Calculated properties

Calculations on Zn2InSb2 in P-3m1 with r²SCAN+SOC yield a volume of the unit cell (Z = 1) of 125.2 Å³.

With DFT (PBEsol), we obtain for NdSn5Sb4 in R-3m a volume of the unit cell (hexagonal axes) of 884.4 Å³, a number of formula units Z of 3 and a volume per atom of 29.48 Å³.

With r2SCAN meta-GGA, we obtain for Hf2Fe3Co3Si4 in P6/mmm a volume of the unit cell (Z = 1) of 153.8 Å³.

Calculations on La3TlAs in P63/mmc with r2SCAN meta-GGA yield a volume of the unit cell (Z = 2) of 308.3 Å³.

With HSE06 hybrid DFT, we obtain for Tl2ZnF4 in I4/mmm a volume of the unit cell (14 atoms) of 246.1 Å³.

Calculations on Sc3Ni2Ge3 in Cmcm with DFT (PBE) yield a volume of the unit cell of 534.7 Å³ and a number of formula units Z of 4.

With r2SCAN meta-GGA, we obtain for Ca4MgSe5 in R-3m a volume of the unit cell (hexagonal axes, 30 atoms) of 748.4 Å³.

With r2SCAN meta-GGA, we obtain for Ti3GeC in Cmcm a volume of the unit cell of 277.0 Å³, a number of atoms in the cell of 20 and a volume per atom of 13.85 Å³.

Calculations on Li2TaSbO6 in R-3 with MACE-MPA-0+D3(BJ) (machine-learned potential) yield a volume of the unit cell (hexagonal axes, 30 atoms) of 319.3 Å³.

Calculations on Li3HfV2S6 in C2/m with r2SCAN meta-GGA yield a volume of the unit cell of 400.8 Å³ and a number of formula units Z of 2.

Calculations on ZnInGe in P4/nmm with r2SCAN meta-GGA yield a volume of the unit cell of 122.2 Å³, a number of formula units Z of 2 and a volume per atom of 20.37 Å³.

Calculations on erbium pentaphosphate in Pnma with r2SCAN meta-GGA yield a volume of the unit cell (80 atoms) of 984.8 Å³.